Pd2Rh2V (Cmmm, #65) was studied in DFT (r2SCAN), where its unit cell volume (Z = 4) equals 279.4 Å³.
SrBaGe (F-43m, #216) was studied in hybrid DFT (HSE06), where its unit cell volume equals 489.1 Å³, its number of formula units Z equals 4 and its volume per atom equals 40.76 Å³.
Within DFT (r2SCAN), InCaAs (P4/nmm, #129) is found to have a unit cell volume of 163.8 Å³ and a number of formula units Z of 2.
Within optPBE-vdW, Sc3AgAs2Te2 (P-4m2, #115) is found to have a unit cell volume (8 atoms) of 234.2 Å³ and a volume per atom of 29.28 Å³.